Simulation summary

formula & symmetry & method & unit cell volume (hexagonal axes, 24 atoms) [Å³] \\
\hline
Cd3ZnS2Te2 & R3m & HSE06 & 687.4 \\